{"compound": "silicon diselenide (SiSe2)", "space_group": "P2_1/c", "system": "B substitutional on Si, site 4e at 0.16 0.15 0.28, in the growth that favours it most", "method": "r2SCAN+rVV10 with HSE06 band edges", "remark": "further charges may be stable", "charge-state 0 formation energy (EF at the VB maximum) [eV]": 0.63, "charge-state -1 formation energy (EF at the VB maximum) [eV]": 1.70}